YTiB4 (space group Immm, #71) by DFT (PBEsol) → density of states within about 0.2 eV of the Fermi energy 0.248 states/eV per atom, Hill-averaged shear modulus GH 202.5 GPa, Young's modulus (Voigt–Reuss–Hill average) 458.6 GPa, ħω_p (directional average) 4.840 eV, orientation-averaged ρλ product 12.73 10⁻¹⁶ Ω m², Hill-averaged Poisson ratio 0.132
HfTaSb (space group Pnma, #62) by DFT (r2SCAN) → mass per unit volume 13.05 g cm⁻³, energy relative to competing phases 53 meV/atom, E_coh 5.99 eV per atom, density of states at the Fermi energy 0.43 per eV per atom